DFT results

r2SCAN predicts that LaGaN<sub>2</sub> (space group #122) has a ΔH<sub>f</sub> of -1.0 eV per atom.

r2SCAN+U gives Fe<sub>2</sub>CrO<sub>3</sub>F<sub>3</sub> (space group #2) a crystal density of 4.35 g cm⁻³.

MACE-MPA-0+D3(BJ) (machine-learned potential) predicts that a 2D form of HfSnS<sub>2</sub>Se<sub>2</sub> (space group #10) (2 layers) has a cleaving energy of 0.4 J/m2.

PBE+D3 gives In<sub>2</sub>GaP<sub>3</sub> (space group #119) a ΔH<sub>f</sub> of -0.3 eV per atom.

PET-OMAD-S+D3(BJ) (machine-learned potential) predicts that Ga2AlNAs2 (space group I-4m2) has a bulk modulus of 95 GPa.

LDA predicts that dyscrasite (Ag<sub>3</sub>Sb) (space group #25) has an electronic density of states near the Fermi level (within about 0.2 eV) of 0.268 states/eV per atom and a mean Fermi velocity ⟨v<sub>F</sub>⟩ of 9.437 10⁵ m/s.

r2SCAN+rVV10 gives Cs<sub>2</sub>Mo<sub>3</sub>As<sub>3</sub> (space group #187) a ΔH<sub>f</sub> of -0.4 eV per atom.

PBE predicts that Y<sub>2</sub>Fe<sub>3</sub>Pt (space group #166) has a volume of 17 Å³/atom.